rhombohedral AlGeSe [R3̄m, rhombohedral], at 300 K
functional: r2SCAN+rVV10
median free path (heat carriers): 120 nm
median speed (heat carriers): 2.4 km/s
median lifetime (heat carriers): 43 ps

Pd₃Ta, thin (101̄0)-oriented layer, about 14 Å thick ({10-10} on the underlying hexagonal axes)
functional: DFT (PBEsol)
calculated band gap: 0.00 eV

tetragonal InGd(1 1 0) slab [P4/mmm, tetragonal]
functional: RPBE
adsorption energy of C by RPBE: 2.08 eV

Im-3m Li(111) on Pm-3m NbRh3(111), fit 4
functional: r2SCAN+rVV10
work of separation: 2.56 J/m²
shortest distance across: 2.47 Å
contact potential: -2.15 eV

triclinic CoV₅P₆O₂₄ [P1, triclinic]
functional: r2SCAN+U
shear modulus: 40.0 GPa
Young's modulus: 110 GPa
Poisson ratio: 0.37
density: 3.43 g/cm³
hydrostatic bulk modulus: 134 GPa
universal anisotropy index: 1.9

rhombohedral BiAlZn₂O₆ [R3, rhombohedral]
functional: DFT (PBEsol)
lowest optical phonon at the zone centre (negative if imaginary): 118.9 cm⁻¹

CuNiMnS4 [Imma]
functional: r2SCAN meta-GGA
states at the Fermi level: 0.31 per eV per atom

monoclinic FeLi₃K₂O₄ [P2₁/c, monoclinic], at 300 K
functional: r2SCAN+U
lattice thermal conductivity: 2.0 W/(m K)
isotopically pure lattice thermal conductivity: 2.0 W/(m K)
lattice thermal conductivity in 100 nm grains: 1.7 W/(m K)
lattice thermal diffusivity: 0.77 mm²/s
isochoric heat capacity: 2.64 MJ/(m³ K)
heat capacity weighted anharmonic linewidth percent of frequency: 3.7